| compound | symmetry | system | method | remark | cleavage energy [J/m^2] |
|---|---|---|---|---|---|
| 2H-WSSe | - | nanosheet, 3-layer | LDA | - | 0.3 |
| SnO (tin monoxide) | Pmn2$_{1}$, No. 31 | nanosheet, 3-layer | r²SCAN+rVV10 | - | 0.4 |
| 2H beta-gallium selenide | - | nanosheet, 3-layer | PBE+D3(BJ) | - | 0.3 |
| Hf$_{2}$ZrS$_{6}$ | C2/m, No. 12 | nanosheet, 1 layer thick | PBE+D3(BJ) | - | 0.4 |
| TaMoSe$_{4}$ | Cm, No. 8 | nanosheet, 1 layer thick | PBE+D3(BJ) | - | 0.6 |
| MnGaAlSe$_{4}$ | R3m, No. 160 | nanosheet, 2-layer | PBE+D3(BJ) | - | 0.4 |
| ZrSeS$_{2}$ | Pm, No. 6 | nanosheet, 1 layer thick | LDA | - | 0.2 |
| Hf$_{4}$Se$_{3}$S$_{5}$ | Cm, No. 8 | nanosheet, 3-layer | PBE+D3(BJ) | doubtful | 0.5 |
| 3R-tantalum disulfide | - | nanosheet, 4-layer | PBE+D3(BJ) | - | 0.6 |
| tetradymite-type Sb$_{2}$SeTe$_{2}$ | R$\bar{3}$m, No. 166 | nanosheet, 3-layer | PBE+D3(BJ) | - | 0.5 |
| Sn3S5Se | R3 | sheet, 1 layer | PBE+D3(BJ) | - | 0.3 |
| BiInSe$_{2}$Te | R3m, No. 160 | nanosheet, 2-layer | PBE+D3(BJ) | - | 0.4 |
| Sn2ZnO3 | P21/m | sheet, 1 layer | PBE+D3(BJ) | - | 0.3 |
| Sn$_{4}$Se$_{5}$S$_{3}$ | Cm, No. 8 | nanosheet, 2-layer | r²SCAN+D3(BJ)-ATM | - | 0.3 |
| W$_{2}$S$_{3}$Se | Cm, No. 8 | nanosheet, 2-layer | PET-MAD-S 1.6+D3(BJ) (machine-learned potential) | - | 0.5 |
| 2H-lead iodide | - | nanosheet, 2-layer | r²SCAN+D3(BJ) | - | 0.2 |
| Hf$_{3}$TiSe$_{8}$ | C2/m, No. 12 | nanosheet, 1 layer thick | PBE+D3(BJ) | - | 0.5 |
| CaCl2 | R-3m | sheet, 5 layers | rev-vdW-DF2 | - | 0.2 |
| SnGeS$_{4}$ | P2/m, No. 10 | nanosheet, 2-layer | LDA | doubtful: it includes the strain energy of another functional's geometry | 0.2 |
| SnSb$_{2}$Se$_{2}$Te$_{2}$ | R3m, No. 160 | nanosheet, 1 layer thick | LDA | - | 0.4 |
| BiSbSeTe2 | R3m | sheet, 2 layers | PBE+D3(BJ) | - | 0.5 |
| GeSSe | P3m1, No. 156 | nanosheet, 3-layer | PET-OMat-S+D3(BJ) (machine-learned potential) | - | 0.4 |
| Bi2Te2S | R-3m | sheet, 3 layers | LDA | - | 0.3 |
| Hf2ZrSe4Te2 | C2/m | sheet, 2 layers | PBE+D3(BJ) | - | 0.5 |